## Au₃CaIn₃Y₂ [Amm2, orthorhombic]
DFT (r2SCAN) results
unit cell volume: 413.8 Å³
number of atoms in the cell: 18

## La₄Mg₅Y [P4/mmm, tetragonal]
DFT-PBEsol results
unit cell volume: 291.9 Å³
number of atoms in the cell: 10

## orthorhombic BiF₃
DFT (r2SCAN) results
volume of the unit cell: 222.4 Å³
number of formula units Z: 4

## Mo₃N₄Nb [P3̄m1, trigonal]
DFT-PBEsol results
unit cell volume: 79.66 Å³
number of formula units Z: 1

## FeGeRhRu [F4̄3m, cubic]
DFT (r2SCAN) results
volume of the conventional unit cell (16 atoms): 214.1 Å³

## L12 Ni₃Pt
WC results
unit cell volume (4 atoms): 47.08 Å³

## C₄HfMo₂Si [P3m1, trigonal]
r2SCAN+SOC results
unit cell volume (Z = 1): 103.3 Å³

## MgSe [P42/mnm]
DFT (r2SCAN) results
unit-cell volume (Z = 4): 219.2 Å³

## hcp Hf [P6₃/mmc, hexagonal]
DFT (r2SCAN) results
volume of the unit cell (2 atoms): 44.70 Å³

## half-Heusler GeInLi
DFT (r2SCAN) results
conventional cell volume: 251.5 Å³
number of formula units Z: 4

## IrLiSiTi [F4̄3m, cubic]
DFT (r2SCAN) results
volume of the unit cell: 211.2 Å³
number of atoms in the cell: 16

## BaPdSi₃ [I4mm, tetragonal]
AM05 results
unit cell volume: 193.6 Å³
number of atoms in the cell: 10

## sphalerite TeZn
SevenNet-0+D3(BJ) (machine-learned potential) results
cell volume: 225.7 Å³
number of atoms in the cell: 8

## NpI3 [P63/m]
PET-OMat-S+D3(BJ) (machine-learned potential) results
remark: not the ground state
cell volume V (8 atoms): 288.9 Å³

## Ba₃HfO₉Sn₂ [P4/mmm, tetragonal]
MACE-MPA-0 (machine-learned potential) results
volume of the unit cell: 220.7 Å³
number of atoms in the cell: 15

## ordered Rb₀.₅K₀.₅NbO₃ [P4/mmm, tetragonal]
DFT-PBEsol results
cell volume: 128.6 Å³
number of atoms in the cell: 10

## Ag₆CuSb₂ [P6̄2m, hexagonal]
DFT-PBEsol results
unit cell volume (9 atoms): 169.8 Å³
volume per atom: 18.87 Å³

## Ru₂Si₄Ti₃V [Amm2, orthorhombic]
DFT-PBEsol results
cell volume (20 atoms): 279.8 Å³
volume per atom: 13.99 Å³

## F₄MgRbTl [I4mm, tetragonal]
DFT (r2SCAN) results
unit cell volume (14 atoms): 228.2 Å³
volume per atom: 16.30 Å³

## AlCu₂GaO₄ [P3̄m1, trigonal]
SevenNet-l3i5+D3(BJ) (machine-learned potential) results
cell volume V: 84.04 Å³
number of formula units Z: 1

## Fe2VSn [Fm-3m]
revPBE results
unit cell volume (Z = 4): 222.6 Å³

## BPd [I4/mmm, tetragonal]
SevenNet-l3i5 (machine-learned potential) results
unit cell volume (8 atoms): 105.7 Å³

## ordered Ge₀.₅Sn₀.₅C [P3m1, trigonal]
DFT (r2SCAN) results
unit cell volume (16 atoms): 233.1 Å³
volume per atom: 14.57 Å³

## CeCu₂LiP₂ [P3̄m1, trigonal]
DFT-PBEsol results
unit cell volume: 89.81 Å³
number of atoms in the cell: 6

## HgZn3SeSTe2 [Cm]
DFT-PBE results
unit cell volume: 434.8 Å³
number of formula units Z: 2

## C₁₅H₁₂N₄O₂ [P1̄, triclinic]
r2SCAN+rVV10 results
cell volume (66 atoms): 641.5 Å³

## ordered AlGaSe₀.₂₅S₀.₂₅Te₂.₅ [P1, triclinic]
DFT-PBEsol results
cell volume V (20 atoms): 591.9 Å³

## Bi₃In₄Sb [P4̄3m, cubic]
r2SCAN+rVV10 results
volume of the conventional unit cell: 296.2 Å³
number of atoms in the cell: 8

## CdO [Fm3̄m, cubic]
r2SCAN+D3(BJ) results
conventional cell volume: 103.0 Å³
number of atoms in the cell: 8

## In3GaN2As2 [Amm2]
PET-OMAD-S (machine-learned potential) results
unit-cell volume: 319.6 Å³
number of formula units Z: 2

## Mg₅O₇Zn₂ [C2/m, monoclinic]
hybrid DFT (HSE06) results
conventional cell volume (28 atoms): 263.8 Å³

## SSeW [R3m, rhombohedral]
PBE+D3(BJ) results
unit-cell volume (hexagonal axes, 9 atoms): 166.3 Å³